- Sn₂CdPbSe₄ (Cccm): GGA-PBEsol unit cell volume (32 atoms) 828.9 Å³, volume per atom 25.90 Å³